Simulation summary

crystal	space group	theory	result
ZrHfO4	P-4m2	MACE-MPA-0 (machine-learned potential)	unit cell volume 69.21 Å³; number of atoms in the cell 6
Sn5CdO6	Cm	PBE+D3(BJ)	unit-cell volume (24 atoms) 416.6 Å³; volume per atom 17.36 Å³